Task: estimate the DFT-PBE result for Cs2InBiBr4Cl2 (I4/mmm).
Answer: cell volume 823.4 Å³ and number of formula units Z 2

Q: What does DFT (r2SCAN) give for the Y-Pd-Sn compound Y12Pd6Sn (Im-3)?
A: The unit cell volume is 992.6 Å³, the number of atoms in the cell is 38 and the volume per atom is 26.12 Å³.

Q: What does r²SCAN+rVV10 give for the bismuth tin telluride BiSn5Te4 (I4/mmm)?
A: The cell volume (20 atoms) is 628.4 Å³.

Q: What does DFT (r2SCAN) give for the barium copper indium sulfide BaCu2InS4 (I222)?
A: The unit cell volume (Z = 2) is 356.7 Å³.

Task: estimate the MACE-MPA-0+D3(BJ) (machine-learned potential) result for H2HgNCl (Pmma).
Answer: cell volume V (Z = 2) 156.6 Å³

Q: What does rev-vdW-DF2 give for CdH2O2 (P-3m1)?
A: The cell volume (5 atoms) is 50.18 Å³.

Task: estimate the DFT (r2SCAN) result for the Zr-Co-Zn compound Zr2CoZn3 (R-3m).
Answer: unit-cell volume (hexagonal axes) 287.6 Å³, number of atoms in the cell 18 and volume per atom 15.98 Å³

Q: What does OFR2 give for A15 Nb3Au?
A: The unit-cell volume (8 atoms) is 140.3 Å³.